Sc-Hf-Ru compound Sc₂HfRu₃ in P4/mmm, (1 0 1) slab, 12.1 Å film by HSE12 => theoretical band gap 0.00 eV
Mg-Ti-Pt compound MgTi₂Pt₂ in P4/mbm by DFT (PBEsol) => theoretical band gap 0.00 eV